Task: estimate the r²SCAN result for YbGeF$_{7}$ [P2$_{1}$].
Answer: valence-band separation E$_{v1}$ − E$_{v2}$ within the VBM spin channel 0.00 eV and splitting between the highest spin-up and highest spin-down valence states 0.94 eV

Task: estimate the r²SCAN result for CaRuO$_{4}$ [I4$_{1}$/amd].
Answer: valence-band separation E$_{v1}$ − E$_{v2}$ within the VBM spin channel 0.08 eV

Task: estimate the r²SCAN result for RbMn(SeO$_{4}$)$_{2}$ [P-1].
Answer: valence-band separation E$_{v1}$ − E$_{v2}$ within the VBM spin channel 1.05 eV

Task: estimate the r²SCAN result for PdIrF$_{6}$ [P-31c].
Answer: valence-band separation E$_{v1}$ − E$_{v2}$ within the VBM spin channel 0.00 eV